{"formula": "zinc vanadium sulfide (ZnV₂S₄)", "sg": "Ima2", "xc": "r2SCAN", "highest phonon frequency [cm-1]": 414, "highest longitudinal phonon frequency at gamma [cm-1]": 408, "mean phonon frequency [cm-1]": 239, "Debye temperature of the mean phonon frequency [K]": 459, "widest phonon gap [cm-1]": 0, "zero point energy [meV/atom]": 44.5}
{"formula": "barium titanium tin oxide (Ba₂TiSnO₆)", "sg": "Fm3̄m", "xc": "r2SCAN", "highest phonon frequency [cm-1]": 755, "mean phonon frequency [cm-1]": 305, "Debye temperature of the mean phonon frequency [K]": 585, "widest phonon gap [cm-1]": 134, "zero point energy [meV/atom]": 56.7, "isochoric specific heat at 298 K [J/(g K)]": 0.379}
{"formula": "Li6CoCl8", "sg": "Fm-3m", "xc": "r2SCAN+U", "highest phonon frequency [cm-1]": 403, "mean phonon frequency [cm-1]": 190, "Debye temperature of the mean phonon frequency [K]": 365, "widest phonon gap [cm-1]": 0, "zero point energy [meV/atom]": 35.4, "isochoric specific heat at 298 K [J/(g K)]": 0.902}
{"formula": "Ba3SrRu2O9", "sg": "P-3m1", "xc": "r2SCAN", "highest phonon frequency [cm-1]": 788, "mean phonon frequency [cm-1]": 291, "Debye temperature of the mean phonon frequency [K]": 559, "widest phonon gap [cm-1]": 54, "zero point energy [meV/atom]": 54.2, "isochoric specific heat at 298 K [J/(g K)]": 0.363}